compound & space group & functional & result \\
\hline
alpha-CuInSe2 & - & r2SCAN & cell volume 393.1 Å³; number of atoms in the cell 16; volume per atom 24.57 Å³ \\
Sm5Tl2 & Ibam & r2SCAN & cell volume (Z = 4) 858.8 Å³; volume per atom 30.67 Å³ \\